Crystal & Space group & Functional & Unit cell volume [Å³] & Number of atoms in the cell \\
\hline
Au2CdSiSe2STe & Cm & PBEsol & 391.3 & 16 \\